Calculations on SrRuZn (space group P6̄m2) with HSE06 hybrid DFT yield an average volume per atom of 22.6 Å3/atom.
With r2SCAN meta-GGA, we obtain for Ba₂Ag₂Au (space group C2/m) an average Bader volume of Ba of 30.6 Å^3, an average Bader volume of Ag of 33.1 Å^3 and an average Bader volume of Au of 33.1 Å^3.
With r2SCAN meta-GGA, we obtain for ordered Mg₀.₅Hg₀.₅Se (space group P4̄m2) a calculated VBM–CBM gap of 0.79 eV.
With r²SCAN+rVV10, we obtain for CeGdGa₂I₂ (space group P3m1) a DOS(E_F) of 0.073 per eV per atom.
Calculations on Ru₇Co (space group Fm3̄m) with HSE06 hybrid DFT yield a calculated VBM–CBM gap of 0.00 eV.
With r2SCAN meta-GGA, we obtain for CaRh₄Ga₈ (space group I4/mmm) an average volume per atom of 15.7 Å3/atom.
Calculations on MgCu2Zn2 (space group R-3m) with r2SCAN meta-GGA yield a wavelength of the reflectance dip of 650 nm and a dip reflectance of 52 %.
Calculations on IrSi₄P₄ (space group P1) with r2SCAN meta-GGA yield a volume-normalised absorption cross-section of a small spherical particle in water over 400–700 nm of 3.1 μm²/μm³ and a volume-normalised absorption cross-section of a small spherical particle in water over 700–1350 nm of 12 μm²/μm³.